Formula, Symmetry, Functional, Remark, Result
Ni2SnIn, P4/mmm, OFR2, -, unit-cell volume 60.56 Å³; number of formula units Z 1; volume per atom 15.14 Å³
iron(II) titanate (FeTiO3), "P1, No. 1", r²SCAN+U, -, unit-cell volume (Z = 4) 211.6 Å³
TiCuAl2, P4/mmm, LAK, -, unit-cell volume (4 atoms) 59.23 Å³; volume per atom 14.81 Å³
InSe, Pnnm, PBEsol+D3, doubtful: it relaxed to a cell whose proportions differ from the given one's by over 8%, unit-cell volume (Z = 4) 201.9 Å³; volume per atom 25.24 Å³
BiTeF, "P3m1, No. 156", vdW-DF3-opt2, -, unit-cell volume (3 atoms) 74.58 Å³
Hf3Mo2Pd, "Cmmm, No. 65", MACE-MPA-0 (machine-learned potential), -, unit-cell volume 219.1 Å³; number of formula units Z 2
Zr2Ni, "I4/mcm, No. 140", GGA-PBEsol, -, unit-cell volume 212.3 Å³; number of formula units Z 4; volume per atom 17.70 Å³
Mg2Zr3N5, "I4/mmm, No. 139", r²SCAN+rVV10, -, unit-cell volume 228.6 Å³; number of formula units Z 2; volume per atom 11.43 Å³
Mn3Pb, "Pm-3m, No. 221", r²SCAN+rVV10, not the ground state, unit-cell volume 71.56 Å³; number of formula units Z 1; volume per atom 17.89 Å³
Cs4BaSr3As2Sb2, "Fmm2, No. 42", r²SCAN, -, unit-cell volume 2215 Å³; number of formula units Z 4
Hf5Rh6Au, "Immm, No. 71", r²SCAN, -, unit-cell volume (Z = 2) 404.2 Å³
La2Sb2O4I3Br, "I4mm, No. 107", rev-vdW-DF2, -, unit-cell volume (24 atoms) 574.6 Å³
PbSi2, "I4/mmm, No. 139", GGA-PBEsol, -, unit-cell volume (6 atoms) 122.9 Å³
Al5P2AsSb2, "R3m, No. 160", GGA-PBEsol, -, unit-cell volume (hexagonal axes) 726.2 Å³; number of formula units Z 3; volume per atom 24.21 Å³
spinel zinc manganite, -, HSE, -, unit-cell volume (28 atoms) 302.7 Å³
LaCuMgFeO6, "Pc, No. 7", r²SCAN+U, -, unit-cell volume 222.2 Å³; number of atoms in the cell 20
Zr2TiAl, Fm-3m, MACE-MPA-0 (machine-learned potential), -, unit-cell volume (Z = 4) 311.5 Å³
AlTa3S6, "P63/mcm, No. 193", r²SCAN, -, unit-cell volume (20 atoms) 347.8 Å³; volume per atom 17.39 Å³
CuPdS2, P42/mmc, r²SCAN, -, unit-cell volume (Z = 2) 144.6 Å³
MoSi2-type Hf2Cu, "I4/mmm, No. 139", revTPSS, -, unit-cell volume (Z = 2) 108.5 Å³
NbZn3Ga3, "R-3m, No. 166", r²SCAN, -, "unit-cell volume (hexagonal axes, 21 atoms) 351.1 Å³"
GeSb2Se4, "I-4m2, No. 119", DFT-LDA, -, unit-cell volume (Z = 2) 348.9 Å³
vanadium(II) phosphate (V3(PO4)2), "P21/c, No. 14", HSE, -, unit-cell volume (26 atoms) 302.6 Å³
KSc5Ir4Au2, P4/mmm, r²SCAN, -, unit-cell volume (Z = 1) 222.1 Å³
KNa3Be2I8, "Pmc21, No. 26", r²SCAN+rVV10, -, unit-cell volume (28 atoms) 1028 Å³
Li2PdAl, "F-43m, No. 216", vdW-DF, -, unit-cell volume (16 atoms) 240.6 Å³
cubic Laves phase LaIr2, -, revTPSS, -, unit-cell volume (Z = 8) 446.6 Å³
Li4CaSb2, "R-3m, No. 166", GGA-PBEsol, -, "unit-cell volume (hexagonal axes, Z = 3) 444.7 Å³; volume per atom 21.17 Å³"
Mn3Zn2Ge5, "P21/m, No. 11", r²SCAN, -, unit-cell volume (Z = 4) 650.4 Å³
Mg2LaBiO6, "R3, No. 146", r²SCAN, -, unit-cell volume (hexagonal axes) 377.0 Å³; number of atoms in the cell 30; volume per atom 12.57 Å³
ZrTi2Pt4Si4, "Imm2, No. 44", HSE, -, unit-cell volume 340.1 Å³; number of atoms in the cell 22
MgZrRuAg, P4mm, DFT-LDA, -, unit-cell volume (Z = 1) 67.64 Å³